1. GaAl₂PAs₂ in Immm: r2SCAN conventional cell volume 212.7 Å³, number of atoms in the cell 12
2. Mg₃WO₆ in P2₁/c: PBEsol unit cell volume (Z = 2) 204.2 Å³, volume per atom 10.21 Å³
3. TiS in P63/mmc: LDA cell volume 55.94 Å³, number of atoms in the cell 4
4. NaCoHfS3 in P21/m: r2SCAN volume of the conventional unit cell 234.8 Å³, number of formula units Z 2
5. Mg2PdAgGeSb in P21/m: r2SCAN+rVV10 cell volume 231.8 Å³, number of atoms in the cell 12
6. alpha-AgF₂: PBE+D3(BJ) conventional cell volume 173.4 Å³, number of atoms in the cell 12
7. Al₂PSb in I4̄2d: r2SCAN+D3(BJ) conventional cell volume (16 atoms) 387.8 Å³, volume per atom 24.24 Å³
8. Ag₇Pb₃ in C2/m: SevenNet-0 (machine-learned potential) unit cell volume 433.9 Å³, number of formula units Z 2, volume per atom 21.69 Å³
9. Th2SbP in R-3m: r2SCAN cell volume (hexagonal axes) 343.9 Å³, number of formula units Z 3
10. SnC₈Si in P1: PBEsol volume of the unit cell 81.42 Å³, number of formula units Z 1, volume per atom 8.142 Å³
11. Ac6CmO12 in R-3: r2SCAN cell volume (hexagonal axes, 57 atoms) 1041 Å³
12. Na₂BiOF₅ in I4mm: HSE06 volume of the conventional unit cell 325.0 Å³, number of atoms in the cell 18
13. Be₄Zn₂Se₅Te in P3m1: PET-OMAD-S (machine-learned potential) unit cell volume 235.1 Å³, number of atoms in the cell 12
14. Sr3CdIn6Sn4 in Immm: r2SCAN+rVV10 conventional cell volume (28 atoms) 798.6 Å³, volume per atom 28.52 Å³
15. RbKMg2P2 in P4mm: PBEsol+D3(BJ) volume of the unit cell 143.6 Å³, number of atoms in the cell 6
16. Ba₃NaMg₄ in P4/mmm: PBEsol conventional cell volume 291.8 Å³, number of formula units Z 1
17. Cr₃Rh₄ in I4/mmm: r2SCAN cell volume 179.4 Å³, number of formula units Z 2, volume per atom 12.81 Å³
18. CaF₂ in P4₂/mnm: PBEsol cell volume V 94.38 Å³, number of formula units Z 2
19. Ni₂RuInB in P4/mmm: r2SCAN unit cell volume 61.90 Å³, number of formula units Z 1, volume per atom 12.38 Å³
20. alpha-Ta: rev-vdW-DF2 unit cell volume 35.92 Å³, number of atoms in the cell 2
21. Sr₃Cu₂Sn₄ in C2/m: r2SCAN unit cell volume 519.7 Å³, number of formula units Z 2, volume per atom 28.87 Å³
22. Sn₂Bi in R3̄m: r2SCAN unit cell volume (hexagonal axes) 658.3 Å³, number of atoms in the cell 18, volume per atom 36.57 Å³
23. Sn₆As₄OS in Pm: r2SCAN unit cell volume (12 atoms) 291.1 Å³, volume per atom 24.26 Å³
24. Cu₃PtZn in C2/c: PET-OMAD-S (machine-learned potential) cell volume (Z = 4) 249.8 Å³
25. MgCd₃Se₄ in P4̄3m: r2SCAN+rVV10 unit cell volume 222.8 Å³, number of atoms in the cell 8
26. In₅GaN₆ in P31m: r2SCAN volume of the unit cell 177.6 Å³, number of formula units Z 1, volume per atom 14.80 Å³
27. TiMoCo in Ima2: PBEsol volume of the conventional unit cell (Z = 4) 164.6 Å³
28. ScFe₂SiC in Cmcm: r2SCAN unit cell volume 248.2 Å³, number of formula units Z 4, volume per atom 12.41 Å³
29. InGa₃O₆ in Cm: PBE conventional cell volume 238.4 Å³, number of formula units Z 2
30. Nb₄C₃N in Pm3̄m: PET-OMAD-S (machine-learned potential) volume of the unit cell (Z = 1) 87.14 Å³, volume per atom 10.89 Å³
31. KLuS₂ in R3̄m: r2SCAN+rVV10 unit cell volume (hexagonal axes) 291.6 Å³, number of formula units Z 3, volume per atom 24.30 Å³
32. KAuBr₂ in P6₃/mmc: PBEsol conventional cell volume (Z = 2) 353.3 Å³, volume per atom 44.17 Å³